DFT results

compound; symmetry; method; result
vacancy-ordered double perovskite rubidium hexaiodotellurate(IV); P4/mnc; r2SCAN; conventional cell volume (18 atoms) 808.6 Å³
CaAl2S4; I-4; r2SCAN; conventional cell volume (14 atoms) 324.5 Å³